[DFT-r2SCAN] LaPtCu (#187): free-carrier plasma frequency = 3.82 eV, root mean square (RMS) electron velocity on the Fermi surface = 4.75 ×10⁵ m/s, ρ·λ = 17.3 ×10⁻¹⁶ Ω m², ωp,min = 3.35 eV, maximum Drude plasma frequency = 4.04 eV, product of bulk resistivity and mean free path (ρ0λ) along the optimal axis = 15.6 ×10⁻¹⁶ Ω m²
[DFT-r2SCAN] GaSb3(PO4)6 (#146): elastic constant C11 = 139 GPa, elastic constant C12 = 18.3 GPa, elastic constant C13 = 53.6 GPa, elastic constant C33 = 120 GPa, elastic constant C44 = 59.1 GPa, elastic constant C14 = -8.1 GPa
[DFT-r2SCAN] ScCu2Ge2 (#129): average Bader volume of Sc = 12.1 Å³, average Bader volume of Cu = 14.5 Å³, average Bader volume of Ge = 18.9 Å³
[DFT-r2SCAN] Sr3LaRhO6 (#167): n(O 2p) per atom summed over filled states = 5.1, band center ε_2p − E_VBM of occupied O states = -2.87 eV